First-principles data

[MACE-MPA-0 (machine-learned potential)] Co2PtNi (Cmmm): conventional cell volume = 99.08 Å³, number of atoms in the cell = 8
[HSE06] Hf3V4N7 (No. 12): unit cell volume = 283.9 Å³, number of formula units Z = 2, volume per atom = 10.14 Å³
[PBEsol] CoNi3SiGe3 (Pm): volume of the unit cell = 101.5 Å³, number of atoms in the cell = 8
[PBEsol] TiMo2SiC4 (No. 156): unit cell volume (8 atoms) = 93.72 Å³
[HSE06] LiScCu4 (No. 216): volume of the unit cell (Z = 4) = 345.4 Å³
[r²SCAN] Sn5SiGe6 (No. 157): unit-cell volume (Z = 1) = 327.8 Å³, volume per atom = 27.31 Å³
[r²SCAN] Ca2NI (No. 194): unit cell volume = 182.0 Å³, number of atoms in the cell = 8, volume per atom = 22.75 Å³
[r2SCAN+rVV10] stibioclaudetite (SbAsO3): volume of the unit cell (Z = 4) = 317.4 Å³, volume per atom = 15.87 Å³
[TPSS] NbMo3 (No. 221): unit cell volume (4 atoms) = 66.16 Å³
[r2SCAN+rVV10] CaLaThB3N6 (No. 2): conventional cell volume = 291.1 Å³, number of formula units Z = 2, volume per atom = 12.13 Å³
[SevenNet-0 (machine-learned potential)] Sb2CrO2S3 (No. 139): unit-cell volume = 260.9 Å³, number of formula units Z = 2, volume per atom = 16.30 Å³
[r²SCAN] AlF (F-43m): volume of the unit cell = 165.0 Å³, number of atoms in the cell = 8
[r²SCAN] Mn4CoAs4 (I4/m): cell volume V (18 atoms) = 301.3 Å³
[r²SCAN] FeNiB2 (Pmn21): unit-cell volume = 61.76 Å³, number of atoms in the cell = 8
[PET-MAD-S 1.6+D3(BJ) (machine-learned potential)] Ca3Sc2N4 (No. 15): unit cell volume = 556.5 Å³, number of atoms in the cell = 36
[r2SCAN+SOC] Zr4Si2CN (No. 164): unit cell volume (8 atoms) = 126.7 Å³
[r²SCAN] Yb7Al5Ge8 (No. 12): volume of the unit cell (Z = 2) = 843.6 Å³
[PBEsol] ZnTeO4 (No. 13): unit cell volume (12 atoms) = 134.3 Å³, volume per atom = 11.19 Å³
[r²SCAN] TiVO3 (No. 148): conventional cell volume (hexagonal axes, 30 atoms) = 308.4 Å³
[r²SCAN] Fr2Na3Br4Cl (C2/m): unit-cell volume = 703.2 Å³, number of formula units Z = 2
[PBEsol] Co2Cu4Al5In3 (C2): unit cell volume = 421.3 Å³, number of formula units Z = 2
[PBEsol+D3] MgZnO2 (No. 156): unit cell volume (4 atoms) = 47.30 Å³
[WC] zinc cyanamide (ZnCN2) (No. 166): volume of the conventional unit cell (hexagonal axes, Z = 3) = 125.2 Å³, volume per atom = 10.43 Å³
[r²SCAN] Ga3O2N (No. 62): cell volume V = 313.4 Å³, number of formula units Z = 4
[r²SCAN] CuGa2AsSe2 (I-4m2): volume of the unit cell = 265.8 Å³, number of formula units Z = 2
[PBEsol] HfZr2SnO8 (No. 82): conventional cell volume = 267.5 Å³, number of formula units Z = 2
[PET-OMat-S (machine-learned potential)] Pt5Zn (P4/mmm): volume of the unit cell (Z = 1) = 91.62 Å³, volume per atom = 15.27 Å³
[rVV10] C10H12As2O8S2 (No. 2): unit cell volume = 361.0 Å³, number of atoms in the cell = 34, volume per atom = 10.62 Å³
[r²SCAN] Y5Ga3 (P63/mcm): volume of the conventional unit cell = 424.3 Å³, number of formula units Z = 2
[PBEsol] CuAsSe (No. 11): unit cell volume (6 atoms) = 104.5 Å³, volume per atom = 17.42 Å³
[PBEsol] CsKAgSb (Ama2): unit cell volume = 592.9 Å³, number of formula units Z = 4
[r²SCAN] KBaCoH6 (No. 216): unit cell volume = 476.3 Å³, number of atoms in the cell = 36, volume per atom = 13.23 Å³